We ran DFT-r2SCAN on Ca3AuN [Pm-3m] and found that its density ρ is 4.96 g/cm³, its formation energy with respect to competing phases is 34 meV per atom, its crystal binding energy relative to isolated atoms is 3.74 eV/atom and its density of states at the Fermi energy is 0.49 per eV per atom.
We ran r2SCAN+rVV10 on TlInS2 [C2/c] and found that its density ρ is 5.90 g/cm³, its formation energy with respect to competing phases is 35 meV per atom and its crystal binding energy relative to isolated atoms is 3.47 eV/atom.
We ran DFT-PBEsol on AlCoFeTi [P4/nmm, no. 129] and found that its density ρ is 6.66 g/cm³ and its density of states at the Fermi energy is 0.13 per eV per atom.
We ran r2SCAN+rVV10 on Mo$_{2}$Se [P4/nmm, no. 129] and found that its density ρ is 8.56 g/cm³, its formation energy with respect to competing phases is 240 meV per atom, its crystal binding energy relative to isolated atoms is 5.04 eV/atom and its density of states at the Fermi energy is 0.64 per eV per atom.
We ran DFT-r2SCAN on rock-salt CuBr and found that its density ρ is 6.21 g/cm³ and its crystal binding energy relative to isolated atoms is 2.79 eV/atom. When CuBr (F-43m) is measured, the cohesive energy is 134.8 kcal/mol (298 K). When CuBr (γ, F-43m) is measured, the density is 5.132 g/cm³ (289 K, pycnometry).
We ran DFT-r2SCAN on Mo$_{3}$B$_{4}$ [Immm, no. 71] and found that its density ρ is 8.18 g/cm³, its formation energy with respect to competing phases is 61 meV per atom, its crystal binding energy relative to isolated atoms is 6.38 eV/atom and its density of states at the Fermi energy is 0.42 per eV per atom.
We ran DFT-r2SCAN on VFe$_{2}$NiO$_{6}$ [R32, no. 155] and found that its density ρ is 5.38 g/cm³, its formation energy with respect to competing phases is 59 meV per atom and its crystal binding energy relative to isolated atoms is 5.41 eV/atom.
When GaZnNa [Cmcm, no. 63] is calculated with DFT-r2SCAN, the density ρ is 4.71 g/cm³, the crystal binding energy relative to isolated atoms is 1.90 eV/atom and the density of states at the Fermi energy is 0.31 per eV per atom.
When BeRb$_{2}$F$_{4}$ [Pnma, no. 62] is calculated with DFT-r2SCAN, the density ρ is 3.73 g/cm³, the formation energy with respect to competing phases is -37 meV per atom and the crystal binding energy relative to isolated atoms is 4.57 eV/atom.
We ran DFT-PBE on Sr$_{5}$O$_{2}$F$_{6}$ [Cm, no. 8] (spin-unpolarized) and found that its density ρ is 3.75 g/cm³ and its crystal binding energy relative to isolated atoms is 5.10 eV/atom.
We ran DFT-r2SCAN on V$_{3}$TiC$_{2}$As$_{2}$ [P3m1, no. 156] and found that its density ρ is 6.42 g/cm³, its formation energy with respect to competing phases is 0 meV per atom, its crystal binding energy relative to isolated atoms is 5.69 eV/atom and its density of states at the Fermi energy is 0.32 per eV per atom.
We ran DFT-r2SCAN on tetragonal OsIrBe2Si [P4/nmm] and found that its density ρ is 12.53 g/cm³, its crystal binding energy relative to isolated atoms is 5.84 eV/atom and its density of states at the Fermi energy is 0.496 per eV per atom.
We ran r2SCAN+rVV10 on LiTl2Cl3 [Cmcm] and found that its density ρ is 5.58 g/cm³, its formation energy with respect to competing phases is 19 meV per atom and its crystal binding energy relative to isolated atoms is 3.21 eV/atom.
We ran r2SCAN+rVV10 on LaSrNaBr$_{6}$ [P3, no. 143] and found that its density ρ is 4.68 g/cm³, its formation energy with respect to competing phases is -3 meV per atom and its crystal binding energy relative to isolated atoms is 4.03 eV/atom.
When ZnCa$_{2}$Li [Fm$\bar{3}$m, no. 225] is calculated with DFT-r2SCAN, the density ρ is 2.35 g/cm³, the formation energy with respect to competing phases is 31 meV per atom, the crystal binding energy relative to isolated atoms is 1.91 eV/atom and the density of states at the Fermi energy is 0.90 per eV per atom.
When MoRh$_{2}$O$_{6}$ [P4$_{2}$/mnm, no. 136] is calculated with r2SCAN+U, the density ρ is 6.85 g/cm³, the formation energy with respect to competing phases is -36 meV per atom and the density of states at the Fermi energy is 0.18 per eV per atom.
When TiO$_{2}$ [Pmmn, no. 59] is calculated with r2SCAN+D4, the density ρ is 3.99 g/cm³ and the formation energy with respect to competing phases is 66 meV per atom. Measurements on TiO2 (rutile, P42/mnm) find a density of 4.2 g/cm³ (specific gravity).
When Cs3Ba2As2I [P4/nmm] is calculated with DFT-PBE, the density ρ is 3.87 g/cm³ and the crystal binding energy relative to isolated atoms is 2.58 eV/atom.
We ran DFT-r2SCAN on GaTiCu$_{2}$ [Fm$\bar{3}$m, no. 225] and found that its density ρ is 7.67 g/cm³, its formation energy with respect to competing phases is 19 meV per atom, its crystal binding energy relative to isolated atoms is 4.09 eV/atom and its density of states at the Fermi energy is 0.39 per eV per atom.
We ran r2SCAN+rVV10 on CuAlGe2P4 [I-4] and found that its density ρ is 3.87 g/cm³, its formation energy with respect to competing phases is -5 meV per atom and its crystal binding energy relative to isolated atoms is 4.06 eV/atom.
We ran DFT-PBEsol on ZnCuGe [F$\bar{4}$3m, no. 216] and found that its density ρ is 7.26 g/cm³ and its density of states at the Fermi energy is 0.30 per eV per atom.
We ran DFT-r2SCAN on Ir$_{3}$MgB$_{4}$ [P6$_{3}$/m, no. 176] and found that its density ρ is 12.64 g/cm³, its crystal binding energy relative to isolated atoms is 6.32 eV/atom and its density of states at the Fermi energy is 0.271 per eV per atom.
We ran DFT-r2SCAN on Be$_{7}$NiB$_{2}$ [I4/mmm, no. 139] and found that its density ρ is 2.95 g/cm³, its crystal binding energy relative to isolated atoms is 4.45 eV/atom and its density of states at the Fermi energy is 0.26 per eV per atom.
When Bi$_{2}$Mn$_{2}$Ca [P2$_{1}$/m, no. 11] is calculated with DFT-r2SCAN, the density ρ is 7.12 g/cm³, the formation energy with respect to competing phases is 33 meV per atom and the crystal binding energy relative to isolated atoms is 3.01 eV/atom.